Calculated properties

| Crystal | Space group | System | Functional | Remark | Result |
|---|---|---|---|---|---|
| 4H-SiC | P63mc | interstitial H next to interstitial O | hybrid DFT (HSE06) | - | pairing energy (p-type limit, E_F = E_v, positive if bound) 1.60 eV; pairing energy (E_F = E_v + E_g/2, positive if bound) 1.97 eV; pairing energy (n-type limit, E_F = E_c, positive if bound) -0.62 eV; pairing energy (neutral pair from neutral constituents, positive if bound) 1.17 eV |
| monoclinic hafnia | No. 14 | Ba_{Hf}–W_{Hf} | hybrid DFT (HSE06) | the host may rearrange around Ba_Hf–W_Hf(+3); the host may rearrange around Ba_Hf(+1); a lower state of Ba_Hf(+1) may be missing | pairing energy (Ba_{Hf}⁺ + W_{Hf}²⁺ -> (Ba_{Hf}–W_{Hf})³⁺, positive if bound) -0.54 eV |
| rutile tin dioxide | - | F_{O}–Ga_{Sn} | PBE0 | - | pairing energy (F_{O}⁺ + Ga_{Sn}⁰ -> (F_{O}–Ga_{Sn})⁺, positive if bound) 0.49 eV; pairing energy (F_{O}⁺ + Ga_{Sn}⁻ -> (F_{O}–Ga_{Sn})⁰, positive if bound) 0.79 eV |
| monoclinic gallium(III) oxide | - | N_{O}–Hᵢ | DFT (r2SCAN) | N_O–H_i(+5) may not be converged | pairing energy (N_{O}⁴⁺ + Hᵢ⁺ -> (N_{O}–Hᵢ)⁵⁺, positive if bound) -1.10 eV |